DFT results

Ru4Si3Ge3 in C222 was studied in PET-OMat-S+D3(BJ) (machine-learned potential), where its cell volume V equals 575.0 Å³, its number of atoms in the cell equals 40 and its volume per atom equals 14.37 Å³.